Computed values

Q: What does DFT-PBE give for hexagonal AlNO4 (P63mc, No. 186)?
A: The cell volume is 180.5 Å³ and the number of formula units Z is 2.

Task: estimate the DFT-r2SCAN result for CoPdNi6 (P4/mmm).
Answer: unit-cell volume (8 atoms) 89.56 Å³

Task: estimate the DFT-PBEsol result for Ca2Mg4Zn5 (Ibam).
Answer: volume of the conventional unit cell (Z = 4) 899.4 Å³

Q: What does DFT-r2SCAN give for cubic Sc3HfIr8Al4 (Pm-3m, No. 221)?
A: The volume of the conventional unit cell is 241.4 Å³, the number of atoms in the cell is 16 and the volume per atom is 15.09 Å³.

Task: estimate the DFT-HSE06 result for monoclinic Ca3Hf2ZrN6 (C2/m, No. 12).
Answer: unit cell volume 313.3 Å³ and number of formula units Z 2

Task: estimate the r2SCAN+U result for triclinic Na4CuMn5O10 (P-1, No. 2).
Answer: unit cell volume 213.8 Å³, number of atoms in the cell 20 and volume per atom 10.69 Å³

Task: estimate the DFT-HSE06 result for tetragonal MgZnSe2 (I-42d, No. 122).
Answer: volume of the conventional unit cell 396.0 Å³ and number of atoms in the cell 16

Q: What does DFT-r2SCAN give for MnCoGa (I4mm)?
A: The cell volume V (Z = 2) is 76.86 Å³.